mBJ run on Ga4NP2As (P-4m2), S substituting for P, 1 in 8 finished: theoretical widest DOS gap near the Fermi level E_F = 1.069 eV, theoretical HOMO-LUMO gap = 0.000 eV
GAM run on Ba4InGa5Si2 (Imm2) finished: mean atomic volume = 31 Å³/atom
r²SCAN run on monoclinic VTlPS5 (C2/m, no. 12) finished: modulus of the V atomic spin moment with SO coupling = 1.05 μB, spin contribution to the total magnetic moment with SOC = 1.00 μB per formula unit
HSE run on beta-PtO2, (110)-oriented surface, O termination above O and 2 Pt, from the bulk band edges finished: E_vac − E_VBM = 8.5 eV